Simulation summary

Sr₂FeAlO₆ (P4/mmm) by r2SCAN+U -> states at the Fermi level 0.27 per eV per atom
AgGaSTe (I2₁2₁2₁) by DFT-r2SCAN -> highest zone-centre vibration of the computed cell 322.3 cm⁻¹
cubic zirconium oxysulfide, Cl_O by r2SCAN with HSE06 band edges -> transition level above valence band (+1/0) 3.29 eV, transition level below conduction band (+1/0) 0.25 eV
HfSe₅ (Cmcm) by r2SCAN+rVV10 -> magnetic moment 0.00 μB/atom
scandium dioxide (C2/m), (001) biaxial strain, ε = -2.4% by DFT-HSE06 (remark: doubtful: the k-points may have missed a band edge, or a crossing of bands) -> electron effective mass 1.34 m_e
Cd3Zn2S5 (C2), (100) surface, 4.5 Å film by HISS -> surface electron affinity 3.74 eV
Mg₂Ru₅GeB₂ (P4/mbm) by DFT-r2SCAN -> states at the Fermi level 0.68 per eV per atom
CrIr₂Ag (P4/mmm) by DFT-r2SCAN -> density 15.52 g/cm³, energy above competing phases 42 meV/atom, states at Fermi level 0.71 per eV per atom
Sr₂Sn(OH)₈(100) slab (P2₁/c) by r2SCAN+rVV10 -> surface energy 0.47 J/m2
Sr₂YAlTe₅ (Cmc2₁), Mg_Al by r2SCAN+rVV10 with HSE06 band edges -> emission width at 300 K (electron capture at charge 0) 0.43 eV
NbCoIr2 (Amm2), 193Ir Mössbauer spectrum by DFT-r2SCAN -> mean isomer shift against Ir metal 0.99 mm/s
Y5Mg4Au (P4/mmm) by DFT-r2SCAN -> nearest neighbours (Y–Au) 3.13 Å, nearest neighbours (Y–Mg) 3.26 Å
La2Ir4GaGe3 (P-4m2) by DFT-r2SCAN (remark: metallic, and in good metals electrons carry most of the heat) -> bulk over shear modulus 3.29, longitudinal sound speed 4.35 km/s, transverse sound speed 2.02 km/s, mean sound speed 2.28 km/s, Debye temperature 255 K, minimum lattice thermal conductivity 0.66 W/(m K)
DyCdGa (P6̄2m) by DFT-HSE06 -> undoped conductivity over relaxation time (300 K) 73 ×10¹⁸ per Ω m s, undoped conductivity over relaxation time (600 K) 72 ×10¹⁸ per Ω m s, undoped conductivity over relaxation time (900 K) 73 ×10¹⁸ per Ω m s
Tl₂SnBr₆ (I4/m) by r2SCAN+rVV10 -> energy above hull 0.0 meV/atom, cohesive energy 2.79 eV/atom, density 5.94 g/cm³, formation energy with spin-orbit coupling -0.851 eV/atom
Hf₂Fe₂Al (Cmmm) by DFT-r2SCAN -> magnetic moment 0.65 μB/atom
BiFe₂OsO₈ (Cmmm) by r2SCAN+U -> plasma frequency 0.61 eV, rms Fermi velocity 1.03 ×10⁵ m/s, resistivity times mean free path 153 ×10⁻¹⁶ Ω m², lowest plasma frequency 0.23 eV, highest plasma frequency 0.80 eV, resistivity times mean free path along best axis 94.1 ×10⁻¹⁶ Ω m²
FePt₂ (Cmcm) by r2SCAN+SOC -> spin magnetisation 1.06 T
Zn2Ni3O8 (C2/m) by Boltzmann equation in r2SCAN+U -> share of the lattice thermal conductivity that is tunnelling between modes at 300 K by the Boltzmann equation in r2SCAN+U 1.75 %, ratio of the best direction's lattice thermal conductivity to the worst's at 300 K by the Boltzmann equation in r2SCAN+U 1.75, lattice thermal conductivity in its worst direction at 300 K by the Boltzmann equation in r2SCAN+U 12.72 W/(m K), mean width of the phonons, as a share of their frequency, at 300 K by the Boltzmann equation in r2SCAN+U 1.10 %, mean lattice thermal conductivity at 300 K by the Boltzmann equation in r2SCAN+U 17.47 W/(m K)
AlSiS (R3̄m) by DFT-HSE06 -> theoretical band gap 1.55 eV
PdAu₂Ga₄ (C2/m) by DFT-r2SCAN -> field gradient Vzz (Pd) -6.08 ×10²¹ V/m², field gradient's asymmetry (Pd) 0.83, quadrupole coupling size (Pd) 97.0 MHz, highest NQR line (Pd) 26.4 MHz
CuC₆N₂H₄SCl (Ima2) by DFT-HSE06 -> theoretical band gap 1.69 eV
α-iron tetraphosphide (P2₁/c), evaluated at temperature T = 600 K by DFT-r2SCAN -> median free path (heat carriers) 42 nm, median speed (heat carriers) 4.6 km/s, median lifetime (heat carriers) 9.0 ps
ThCr2Si2-type SrPd₂Sb₂(001) slab, top layer half a layer of Sr, then Sb by DFT-r2SCAN -> work function 2.63 eV
BaAu4Sn (C2/m) by DFT-r2SCAN -> interband ε2 (3 eV) 8.3, interband ε2 (5 eV) 5.2
Nd₃SrN (Pm3̄m) by LDA+U -> volume 26.1 Å³/atom
orthorhombic BiF₃(010)/cubic GeTe(100) interface, lattice match 3 by r2SCAN+rVV10 with HSE06 band edges -> valence offset (film less substrate) -5.12 eV
Ca₃Ni₂O₆ (I4/mmm) by DFT-HSE06 -> theoretical band gap 0.00 eV
Co₄Ni₇Cu (P3̄m1) by DFT-r2SCAN -> states at the Fermi level 0.93 per eV per atom
barium trisulfide(120) slab (P2₁2₁2) by r2SCAN+rVV10 -> surface energy 0.45 J/m2
KRhTe₂ (P3̄m1) by PET-OMat-S (machine-learned potential) -> lowest optical phonon at the zone centre (negative if imaginary) 83.17 cm⁻¹
germanium ditelluride (P6₃mc) by DFT (LDA) -> volume 25.9 Å³/atom